We ran r²SCAN on Pd3Cd (P63/mmc) and found that its calculated density is 11.27 g/cm^3, its energy relative to competing phases is 19 meV atom⁻¹, its cohesive energy Ec is 3.62 eV atom⁻¹ and its N(EF) is 1.07 per eV per atom.
When the iron antimonide FeSb₂ (I4/mcm) is calculated with r²SCAN, the calculated density is 8.07 g/cm^3, the energy relative to competing phases is 247 meV atom⁻¹, the cohesive energy Ec is 3.00 eV atom⁻¹ and the N(EF) is 0.45 per eV per atom. Measurements on FeSb2 (loellingite, Pnnm) find a density of 8.154 g/cm³ (298 K).
When amorphous Al₂₅.₁Hf₁₂.₄O₆₂.₅ is calculated with r²SCAN+rVV10 (remark: a learned potential made the glass), the mass density (ρ) is 5.678 g/cm^3, the modulus of elasticity is 157 GPa, the average cation CN is 5.20, the mean bond length is 1.930 Å and the ΔEf is -3.40 eV atom⁻¹.
When the lanthanum selenide La₇Se₁₀ (Cc) is calculated with r²SCAN, the calculated density is 6.17 g/cm^3, the energy relative to competing phases is 18 meV atom⁻¹, the cohesive energy Ec is 5.42 eV atom⁻¹ and the N(EF) is 0.47 per eV per atom.
When CuGe2As3 (Cc) is calculated with r²SCAN, the calculated density is 5.462 g/cm^3, the mean nearest-neighbor separation is 2.373 Å, the length of lattice vector a is 6.846 Å, the b is 11.89 Å, the lattice parameter c is 6.861 Å and the interaxial angle β in the conventional cell is 109.2 deg.
We ran HSE06 on the yttrium silver telluride Y₂AgTe (R3̄m) and found that its calculated density is 6.10 g/cm^3 and its energy relative to competing phases is 107 meV atom⁻¹.
We ran r²SCAN+rVV10 on amorphous Zr58Hf42 oxide (remark: a learned potential made the glass) and found that its mass density (ρ) is 7.185 g/cm^3, its modulus of elasticity is 140.994 GPa, its average cation CN is 6.550, its mean bond length is 2.129 Å and its ΔEf is -3.685 eV atom⁻¹.
We ran r²SCAN on the manganese gallium nitride MnGaN₂ (I4̄2d) and found that its calculated density is 5.52 g/cm^3, its energy relative to competing phases is 193 meV atom⁻¹, its cohesive energy Ec is 4.32 eV atom⁻¹ and its N(EF) is 0.15 per eV per atom.
We ran r²SCAN+rVV10 on amorphous InAsTeSe (atomic ratio In:As:Te:Se = 8:20:26:46) (remark: a learned potential made the glass) and found that its mass density (ρ) is 5.03 g/cm^3.
When amorphous GeSbSe (atomic ratio Ge:Sb:Se = 24:38:38) is calculated with r²SCAN+rVV10 (remark: a learned potential made the glass), the mass density (ρ) is 5.320 g/cm^3, the modulus of elasticity is 28.833 GPa, the mean coordination is 2.953, the mean bond length is 2.632 Å and the ΔEf is -0.054 eV atom⁻¹.
We ran r²SCAN+rVV10 on Hg2Se3S (P21) and found that its calculated density is 7.13 g/cm^3 and its cohesive energy Ec is 2.19 eV atom⁻¹.
When the cesium bismuth zinc telluride CsBiZnTe₃ (Cmcm) is calculated with r²SCAN+rVV10, the calculated density is 6.02 g/cm^3, the energy relative to competing phases is 1 meV atom⁻¹ and the cohesive energy Ec is 2.77 eV atom⁻¹.
We ran r²SCAN on the copper gold germanide Cu₂AuGe (Pmma) and found that its calculated density is 10.64 g/cm^3, its energy relative to competing phases is 39 meV atom⁻¹, its cohesive energy Ec is 3.77 eV atom⁻¹ and its N(EF) is 0.25 per eV per atom.
When amorphous Si₃₀.₈Mg₃.₈O₆₅.₄ is calculated with a learned potential, the mass density (ρ) is 2.237 g/cm^3, the atom density is 67.226 atoms/nm³ and the average cation coordination is 4.044.
When half-Heusler NbCoSb (F4̄3m) is calculated with r²SCAN, the calculated density is 8.64 g/cm^3, the energy relative to competing phases is 159 meV atom⁻¹, the cohesive energy Ec is 4.76 eV atom⁻¹ and the N(EF) is 1.14 per eV per atom. As measured, it has a density of 8.844 g/cm³ (half-Heusler, polycrystal, from lattice constant, hot pressed at 900 C, X-ray density).
When the scandium titanium nitride ScTi₂N₂ (C2/m) is calculated with r²SCAN, the calculated density is 4.61 g/cm^3, the energy relative to competing phases is 38 meV atom⁻¹, the cohesive energy Ec is 6.30 eV atom⁻¹ and the N(EF) is 0.38 per eV per atom.
When intermetallic ZrCo₄Pd (F4̄3m) is calculated with r²SCAN, the calculated density is 9.14 g/cm^3.
We ran r²SCAN+rVV10 on the scandium carbide Sc₃C₂ (P3̄m1) and found that its calculated density is 3.32 g/cm^3.
We ran r²SCAN+rVV10 on amorphous Sn₂₀.₄Ga₁₀.₆W₃.₁O₆₅.₉ (remark: a learned potential made the glass) and found that its mass density (ρ) is 6.37 g/cm^3.
We ran r²SCAN on intermetallic Ti₃Sn (Cmcm) and found that its calculated density is 6.03 g/cm^3. In experiments on Ti3Sn (P63/mmc), the density is 6 g/cm³.
We ran a learned potential on amorphous SiSbSeS (atomic ratio Si:Sb:Se:S = 6:23:63.9:7.1) (remark: the network and its density may be an artifact of the potential) and found that its mass density (ρ) is 4.562 g/cm^3 and its atom density is 33.329 atoms/nm³.
When the palladium tin sulfide Pd₃Sn₂S₂ (R3̄m) is calculated with r²SCAN, the calculated density is 7.54 g/cm^3, the energy relative to competing phases is 88 meV atom⁻¹ and the N(EF) is 0.37 per eV per atom.
We ran r²SCAN+rVV10 on the potassium uranium selenide KU₂Se₆ (Pnma) and found that its calculated density is 6.30 g/cm^3, its energy relative to competing phases is 53 meV atom⁻¹ and its cohesive energy Ec is 4.55 eV atom⁻¹.
We ran r²SCAN on the zirconium tantalum nitride ZrTaN (P4/nmm) and found that its calculated density is 10.96 g/cm^3, its energy relative to competing phases is 33 meV atom⁻¹, its cohesive energy Ec is 7.39 eV atom⁻¹ and its N(EF) is 0.47 per eV per atom.
When amorphous Si₂₀.₇Mg₈.₄P₆O₆₄.₉ is calculated with r²SCAN+rVV10 (remark: a learned potential made the glass), the mass density (ρ) is 2.503 g/cm^3, the modulus of elasticity is 69.324 GPa, the average cation CN is 4.146, the mean bond length is 1.711 Å and the ΔEf is -2.856 eV atom⁻¹.
When the lithium silver fluoride LiAg₂₆F₂₇ (Fm3̄m) is calculated with r²SCAN, the calculated density is 6.99 g/cm^3, the energy relative to competing phases is 25 meV atom⁻¹ and the cohesive energy Ec is 3.04 eV atom⁻¹.
When Ca2AuZn4Si3 (P-4m2) is calculated with r²SCAN, the calculated density is 5.72 g/cm^3.
We ran r²SCAN on the scandium zirconium carbide Sc₂Zr₂C₃ (C2/m) and found that its calculated density is 4.88 g/cm^3, its energy relative to competing phases is 24 meV atom⁻¹, its cohesive energy Ec is 6.84 eV atom⁻¹ and its N(EF) is 0.33 per eV per atom.
We ran r²SCAN+rVV10 on amorphous Si₂₄.₉Al₇Mg₄.₃La₂.₇O₄₅.₈N₁₅.₃ (remark: a learned potential made the glass) and found that its mass density (ρ) is 3.128 g/cm^3, its modulus of elasticity is 117.411 GPa, its average cation CN is 4.380, its mean bond length is 1.851 Å and its ΔEf is -2.555 eV atom⁻¹.
When the barium hafnium selenide BaHfSe₃ (P6₃/mmc) is calculated with r²SCAN+rVV10, the calculated density is 6.55 g/cm^3, the energy relative to competing phases is 61 meV atom⁻¹, the cohesive energy Ec is 5.29 eV atom⁻¹ and the N(EF) is 0.02 per eV per atom.
We ran r²SCAN on ordered ZrGe₀.₅Si₁.₅ (C222₁) and found that its calculated density is 5.54 g/cm^3, its energy relative to competing phases is 135 meV atom⁻¹, its cohesive energy Ec is 5.40 eV atom⁻¹ and its N(EF) is 0.32 per eV per atom.
We ran r²SCAN on intermetallic CuPtNi₂Al₄ (C2/m) and found that its calculated density is 7.894 g/cm^3, its mean nearest-neighbor separation is 2.503 Å and its average nearest-neighbor distance around Cu (CN = 8) is 2.529 Å.